compound, space group, method, result
Pm6CoCl10, P-1, r2SCAN+rVV10, nearest-neighbour bond length d(Pm–Co) 2.58 Å; nearest-neighbour bond length d(Pm–Cl) 2.71 Å
FeNiGdBaO5, "P4mm, #99", r2SCAN+U, nearest-neighbour bond length d(Fe–O) 1.86 Å; nearest-neighbour bond length d(Ni–O) 2.00 Å; nearest-neighbour bond length d(Gd–O) 2.40 Å; nearest-neighbour bond length d(Ba–O) 2.79 Å
YCa4Se5, "I4/m, #87", r2SCAN+rVV10, nearest-neighbour bond length d(Y–Se) 2.89 Å; nearest-neighbour bond length d(Ca–Se) 2.92 Å
In3CuSr2, "Cm, #8", r2SCAN, nearest-neighbour bond length d(Cu–In) 2.75 Å; nearest-neighbour bond length d(Sr–In) 3.34 Å
TlSrZnBr5, C2/c, r2SCAN+rVV10, nearest-neighbour bond length d(Zn–Br) 2.41 Å; nearest-neighbour bond length d(Sr–Br) 2.91 Å; nearest-neighbour bond length d(Tl–Br) 3.16 Å
FeHf6P2, "P-62m, #189", r2SCAN, nearest-neighbour bond length d(Hf–Fe) 2.53 Å; nearest-neighbour bond length d(Hf–P) 2.78 Å
PaSr6O8, "Fm-3m, #225", r2SCAN, nearest-neighbour bond length d(Pa–O) 2.26 Å; nearest-neighbour bond length d(Sr–O) 2.57 Å
Cu2LaBa2TlO7, "Pmm2, #25", r2SCAN+U, nearest-neighbour bond length d(Cu–O) 1.97 Å; nearest-neighbour bond length d(Tl–O) 2.11 Å; nearest-neighbour bond length d(La–O) 2.52 Å; nearest-neighbour bond length d(Ba–O) 2.62 Å
SnCe3K3Se8, "R-3m, #166", r2SCAN+rVV10, nearest-neighbour bond length d(Sn–Se) 2.81 Å; nearest-neighbour bond length d(Ce–Se) 2.95 Å; nearest-neighbour bond length d(K–Se) 3.29 Å
Ru2FeW, "P4/mmm, #123", r2SCAN, nearest-neighbour bond length d(Fe–Ru) 2.65 Å; nearest-neighbour bond length d(W–Ru) 2.65 Å
SnIn2Mg, "P4mm, #99", r2SCAN, nearest-neighbour bond length d(Mg–In) 3.15 Å; nearest-neighbour bond length d(Mg–Sn) 3.15 Å; minimum In–In interatomic distance 3.28 Å
WCaF5, "C2/c, #15", r2SCAN+U, nearest-neighbour bond length d(W–F) 2.04 Å; nearest-neighbour bond length d(Ca–F) 2.19 Å